Simulation summary

- Mn3Fe (space group P4/mmm): r2SCAN with spin–orbit coupling magnetocrystalline anisotropy K -1.55 MJ/m³, MAE -0.13 meV per magnetic atom, spin part of the magnetisation 1.10 T